Computed values

[r2SCAN+D4] double perovskite Cs2NaFeCl6 (remark: in its own antiferromagnetic order): M_tot = 0.00 μB per formula unit